CrNb2Ti (No. 123), lattice parameters set to TiV2Cr values / MACE-MPA-0 (machine-learned potential) / lowest zone-centre optic mode frequency (negative when imaginary): 146.1 cm-1
NaAgCdSiTe4 (I-4) / HISS / lowest zone-centre optic mode frequency (negative when imaginary): 26.00 cm-1
TaNb3Sn2 (Amm2) / GGA-PBEsol / lowest zone-centre optic mode frequency (negative when imaginary): 94.26 cm-1
ordered Cs1.5K0.5AuAs0.5P0.5 (No. 6), -2% (001) biaxial strain / r²SCAN / lowest zone-centre optic mode frequency (negative when imaginary): 37.44 cm-1
AgPSi (No. 160) / HSE06 / lowest zone-centre optic mode frequency (negative when imaginary): 83.68 cm-1
ordered W0.5Mo0.5Al (No. 47) / GGA-PBEsol / lowest zone-centre optic mode frequency (negative when imaginary): -109.9 cm-1
Cr4NbTi (No. 216) / HSE06 / lowest zone-centre optic mode frequency (negative when imaginary): 218.0 cm-1
CaO3W (No. 167) / MACE-MPA-0 (machine-learned potential) / lowest zone-centre optic mode frequency (negative when imaginary): -300.4 cm-1
Sc2Ni2Si (Immm), -2.25% biaxial strain in the (001) plane / SevenNet-l3i5 (machine-learned potential) / lowest zone-centre optic mode frequency (negative when imaginary): 125.7 cm-1
Cd2S3Zn (No. 186) / r²SCAN / lowest zone-centre optic mode frequency (negative when imaginary): 26.88 cm-1 / mean phonon thermal conductivity κ_ph at a temperature of 300 K: 7.811 W/m-K / 300 K lattice thermal conductivity (LTC) transverse to the c axis: 8.302 W/m-K / lattice thermal conductivity κ_L along c at room temperature: 6.828 W/m-K / average κ_L at room temperature (isotopically pure): 8.115 W/m-K
Cu2Pd (No. 12), at p = 4 GPa / r²SCAN / lowest zone-centre optic mode frequency (negative when imaginary): 111.1 cm-1
GaHf3Rh6Zn2 (No. 71) / GGA-PBEsol / lowest zone-centre optic mode frequency (negative when imaginary): 85.48 cm-1
AlCTa2 MAX phase (No. 194), ε_biax = +2.4% in the (10-10) plane, all other strains zero / HSE06 / lowest zone-centre optic mode frequency (negative when imaginary): 59.17 cm-1
Al3N2Sb (P3m1), on the lattice of Al3N2As / HSE06 / lowest zone-centre optic mode frequency (negative when imaginary): 54.19 cm-1
Cu2ZnSnSe3Te (Cm), -1.2% biaxial strain in the (001) plane / PET-MAD-S 1.6 (machine-learned potential) / lowest zone-centre optic mode frequency (negative when imaginary): 58.17 cm-1
PtN2 (platinum pernitride) (No. 205), +1.5% [001] uniaxial strain, lateral dimensions fixed / r²SCAN / lowest zone-centre optic mode frequency (negative when imaginary): 175.6 cm-1 / ε_∞ (isotropic average): 18.82 / long-wavelength index of refraction (isotropic average): 4.338